DFT results

Ta15C13 [C2/m] / r2SCAN / net spin moment 0.00 μ_B/atom
P3221 SiO2 (10-10)/Cmce KO (111) interface / r2SCAN+rVV10 with HSE06 band edges / valence band lineup (film measured from the substrate) -3.92 eV / conduction band lineup (film measured from the substrate) -0.298 eV
rock-salt ScS [Fm-3m], Cu_Sc, 1 of 16 replaced / LDA (remark: doubtful: it includes the strain energy of another functional's geometry) / substitution energy 3.16 eV
amorphous tin-oxygen (33.3 at.% Sn and 66.7 at.% O), As_Sn, ⟨E_f⟩ over sites, E_F = 0 relative to VBM, elemental references b-As (black) and gray Sn / r2SCAN (remark: the same calculation in HSE06 failed its lab check; a learned potential made the glass) / defect formation energy E_f in the +1 charge state 0.22 eV / defect formation energy E_f in the 0 charge state 2.40 eV / defect formation energy E_f in the -1 charge state 3.78 eV
monoclinic Mg3 Pd2 Pt2 [C2/m] / r2SCAN / electric field gradient (EFG) V_zz at palladium nuclei -3.13 ×10²¹ V/m² / quadrupole asymmetry parameter for palladium 0.04 / magnitude of the Pd quadrupole coupling constant 50.0 MHz / highest Pd NQR frequency 15.0 MHz
VMo7 [R-3m], neutral V-on-Mo antisite (site 2 of 3), 32-atom cell / r2SCAN / mean outward displacement of first-shell atoms from the defect site -0.011 Å / largest atomic shift in the host crystal 0.015 Å
hexagonal Be2 Ce1 Pt3 [P6/mmm] / r2SCAN / d_NN(Pt–Be) 2.37 Å / d_NN(Ce–Be) 3.17 Å
orthorhombic B6 Mo1 Os1 Re1 [Ama2] / r2SCAN / D_calc 10.84 g/cc / energy relative to competing phases 3 meV/atom / cohesive energy E_c 6.90 eV per atom / density of states at the Fermi level 0.20 per eV per atom
rhombohedral Ba1 Cl6 K1 Rb1 Sr1 [R3] / PBEsol / m_e* 0.45 m0
beta-Si3N4 [P63/m], Mg on Si's site next to Mg on Si's site / PBE0 (remark: the host may rearrange around Mg_Si–Mg_Si(-1)) / (-2/-1) thermodynamic transition level above the valence band edge 1.90 eV
monoclinic Bi2 Sc3 Se1 [C2/m] / r2SCAN+rVV10 / calculated E_g 0.00 eV
LaCoAsO6 [C2] / r2SCAN+U / m*_h (2° off [101]) 2.3 m0 / m*_h (6° off [10−1]) 3.2 m0 / b-axis hole mass m_h,b 3.6 m0
monoclinic Au2 P2 S1 Se3 [Cm] / rVV10 / formation energy per atom -0.02 eV per atom
Gd3FeAlS7 [P63] / r2SCAN / formation energy per atom -1.84 eV per atom
orthorhombic Co1 Sc1 Si3 [Cmmm] / r2SCAN / electric field gradient (EFG) V_zz at scandium nuclei 1.83 ×10²¹ V/m² / quadrupole asymmetry parameter for scandium 0.25 / magnitude of the Sc quadrupole coupling constant 9.71 MHz / highest Sc NQR frequency 2.07 MHz / electric field gradient (EFG) V_zz at cobalt nuclei -3.57 ×10²¹ V/m² / quadrupole asymmetry parameter for cobalt 0.07
InGaAs2 with an a-SiO0.44N1.04 overlayer / dielectric-dependent PBE0 (remark: a learned potential made the glass; this method failed its lab check) / calculated insulator band gap 5.788 eV
TiO2(B), uniaxial ε_[001] = +1.5%, ε_⊥ = 0 / rigid-ion Morse (force field) (remark: doubtful: it relaxed to a cell whose proportions differ from the given one's by over 8%) / E_strain 1.259 meV/atom / stress along the uniaxial loading direction (positive for tension) 1.986 GPa
cubic Laves phase LaIr2 / PBEsol+SOC / electron–phonon mass-enhancement parameter λ 0.47 / share of the total EPC constant due to the three lowest-frequency phonon branches 22 % / superconducting T_c 0.61 K / superconducting critical temperature T_c (anisotropic calculation) 0.74 K / Tc (McMillan) 0.68 K / Allen–Dynes T_c 0.69 K [experiment: superconducting temperature = 0.48 K]
HgIn7 [Fm-3m] / r2SCAN / calculated E_g 0.00 eV
tetragonal Ca2 Cl7 Rb3 [I4/mmm] / r2SCAN+rVV10 / hull distance 21 meV/atom / cohesive energy E_c 3.91 eV per atom / D_calc 2.57 g/cc
CaV0.75Fe0.25O3 [Pnma], random-alloy phase / r2SCAN+U / mean magnitude of m_s(Fe) inside atomic spheres 3.89 μ_B / mean magnitude of m_s(V) inside atomic spheres 0.50 μ_B
monoclinic Ca2 Li1 N3 Si1 [P21/c], temp. 300 K / r2SCAN / lattice thermal conductivity along the a axis within a single 100 nm grain 2.1 W/(m·K) / lattice thermal conductivity along the b axis within a single 100 nm grain 2.6 W/(m·K) / phonon thermal conductivity in the c direction inside one 100 nm grain 3.2 W/(m·K)
hexagonal Te1 Ti1 [P-6m2] / r2SCAN / Ti 3d orbital occupancy per atom 3.1 / titanium 3d band centre (filled states only, Fermi level at zero) -1.93 eV / Te 5s orbital occupancy per atom 1.7 / tellurium 5s band centre (filled states only, Fermi level at zero) -12.59 eV / Te 5p orbital occupancy per atom 4.4 / tellurium 5p band centre (filled states only, Fermi level at zero) -4.35 eV
TiNi6Si4 [P-6m2] / PET-OMat-S (machine-learned potential) / G_VRH 71.13 GPa / modulus of elasticity (Hill average) 188.8 GPa / elastic constant C11 267.4 GPa / elastic constant C12 138.2 GPa / elastic constant C13 144.7 GPa / elastic constant C33 249.7 GPa